C10H6Cl2N2O4 (P-1)
functional: r²SCAN+D3(BJ)
computed band gap: 1.52 eV

Cu2NiSiSe4 (Fmm2)
functional: HSE06 hybrid DFT
computed band gap: 0.98 eV